First-principles data

| compound | system | functional | remark | d_max from Lu to its first coordination shell [Å] | strain perpendicular to the (001) plane [%] |
|---|---|---|---|---|---|
| perovskite LuCrO3 | (001)-plane biaxial strain: +1% | PBEsol | not the ground state | 2.646 | -0.951 |